{"formula": "Cs4 F5 Rb1", "sg": "C2/m", "xc": "GGA-PBEsol", "theoretical VBM–CBM gap [eV]": 5.41}
{"formula": "Al4 Mg1 Ru1", "sg": "Pmma", "xc": "r²SCAN", "shortest Ru–Al bond length [angstrom]": 2.50, "shortest Mg–Ru bond length [angstrom]": 2.76}
{"formula": "W2HfSi2C5", "sg": "P3m1", "xc": "WC", "electronic density of states near the Fermi level (within about 0.2 eV) [states/eV per atom]": 0.538}
{"formula": "Ge25In14Se32Te29 glass", "xc": "r2SCAN with HSE06's shift", "remark": "a learned potential made the glass; this method failed a lab check: Tauc gap, between like materials", "theoretical optical gap E_opt from Tauc extrapolation [eV]": 0.870}
{"formula": "Ca1 In2 Te4", "sg": "Cccm", "xc": "r2SCAN+rVV10", "conduction-band density-of-states effective mass [m_0]": 0.40, "effective DOS N_c (T = 300 K) [cm⁻³]": 6.4e+18, "gap to the next-higher conduction band [eV]": 0.62, "m_h* [m_0]": 0.55, "density-of-states mass m_d* for holes [m_0]": 0.89, "effective density of states in the valence band at 300 K [cm⁻³]": 2.1e+19}
{"formula": "Ca1 O12 P3 Ti1 W1", "sg": "Cc", "xc": "r2SCAN+U", "valence-band hole effective mass at an angle of 4° to the reciprocal axis a* [m_0]": 16, "hole band mass in a direction inclined at 4° to [001] [m_0]": 21, "hole effective mass along b [m_0]": 21}
{"formula": "β-SiBr4", "xc": "r2SCAN+rVV10", "ratio of bulk modulus to shear modulus": 1.53, "longitudinal sound velocity v_L [km s⁻¹]": 2.06, "shear-wave speed c_s [km s⁻¹]": 1.22, "Debye velocity [km s⁻¹]": 1.35, "Debye temperature [K]": 126, "κ_ph,min [W/m·K]": 0.24}
{"formula": "As1 Hg1 Sb1 Sr2", "sg": "Cmc21", "xc": "r2SCAN+rVV10", "conduction-band density-of-states effective mass [m_0]": 0.089, "effective DOS N_c (T = 300 K) [cm⁻³]": 6.6e+17, "gap to the next-higher conduction band [eV]": 0.54, "m_h* [m_0]": 0.43, "density-of-states mass m_d* for holes [m_0]": 0.74, "effective density of states in the valence band at 300 K [cm⁻³]": 1.6e+19}